Computed values

Calculations on holes in the valence band of monoclinic BeAs2 (C2/c, monoclinic) with r2SCAN+SOC (remark: The undoped crystal's own electrons and holes change the coefficient by 10 μV/K or more up to 10¹⁸ per cm³ at 600 K and up to 10¹⁹ at 900 K, and the second set's often at heavier doping and lower temperature too. Those values hang on the gap, and on giving electrons and holes the same relaxation time. r2SCAN usually makes a gap too narrow. HSE06 gives these bands a gap of 0.92 eV) yield a S (300 K, doping 1e+18 cm⁻³) of 345 uV/K, a S (300 K, doping 1e+19 cm⁻³) of 185 uV/K, a S (300 K, doping 1e+20 cm⁻³) of 87 uV/K and a S (300 K, doping 1e+21 cm⁻³) of 35 uV/K.
With r2SCAN+SOC, we obtain for holes in the valence band of langasite-type Ga2Ba3Ge4O14 (remark: The holes are so heavy that they may hop rather than move in bands, which the calculation assumes) a S (300 K, doping 1e+18 cm⁻³) of 744 uV/K, a S (300 K, doping 1e+19 cm⁻³) of 546 uV/K, a S (300 K, doping 1e+20 cm⁻³) of 349 uV/K and a S (300 K, doping 1e+21 cm⁻³) of 162 uV/K.
With r2SCAN+SOC, we obtain for holes in the valence band of Nowotny–Juza lithium zinc arsenide a S (300 K, doping 1e+18 cm⁻³) of 437 uV/K, a S (300 K, doping 1e+19 cm⁻³) of 247 uV/K, a S (300 K, doping 1e+20 cm⁻³) of 105 uV/K and a S (300 K, doping 1e+21 cm⁻³) of 38 uV/K.
Calculations on holes in the valence band of trigonal WZrBaO6 (P-31c, trigonal) with HSE06+SOC yield a S (300 K, doping 1e+18 cm⁻³) of 524 uV/K, a S (300 K, doping 1e+19 cm⁻³) of 328 uV/K, a S (300 K, doping 1e+20 cm⁻³) of 154 uV/K and a S (300 K, doping 1e+21 cm⁻³) of 76 uV/K.
With r2SCAN+SOC, we obtain for electron transport in monoclinic TaLaSr2O6 (P21/c, monoclinic) a S (300 K, doping 1e+18 cm⁻³) of -489 uV/K, a S (300 K, doping 1e+19 cm⁻³) of -294 uV/K, a S (300 K, doping 1e+20 cm⁻³) of -130 uV/K and a S (300 K, doping 1e+21 cm⁻³) of -87 uV/K.
Calculations on holes in the valence band of rhombohedral LaRbS2 (R-3m, rhombohedral) with r2SCAN+SOC yield a S (300 K, doping 1e+18 cm⁻³) of 620 uV/K, a S (300 K, doping 1e+19 cm⁻³) of 425 uV/K, a S (300 K, doping 1e+20 cm⁻³) of 257 uV/K and a S (300 K, doping 1e+21 cm⁻³) of 145 uV/K.
Calculations on holes in the valence band of tetragonal SnAlCuSe4 (I-4, tetragonal) with HSE06+SOC yield a S (300 K, doping 1e+18 cm⁻³) of 497 uV/K, a S (300 K, doping 1e+19 cm⁻³) of 309 uV/K, a S (300 K, doping 1e+20 cm⁻³) of 159 uV/K and a S (300 K, doping 1e+21 cm⁻³) of 65 uV/K.
With r2SCAN+SOC, we obtain for holes in the valence band of pyrargyrite silver orthothioantimonite a S (300 K, doping 1e+18 cm⁻³) of 415 uV/K, a S (300 K, doping 1e+19 cm⁻³) of 224 uV/K and a S (300 K, doping 1e+20 cm⁻³) of 75 uV/K.